DFT results

1. NaLiCdSnTe4 (I-4): HSE06 hybrid DFT cell volume V (16 atoms) 572.5 Å³
2. TiNi5 (Cmmm): MACE-MPA-0 (machine-learned potential) unit cell volume 138.4 Å³, number of atoms in the cell 12
3. Ca2OTe (I-42d): DFT-LDA volume of the conventional unit cell 363.3 Å³, number of formula units Z 4
4. WInO4 (Cmmm): MACE-MPA-0 (machine-learned potential) (remark: doubtful: it relaxed to a cell whose proportions differ from the given one's by over 8%) cell volume (Z = 2) 152.7 Å³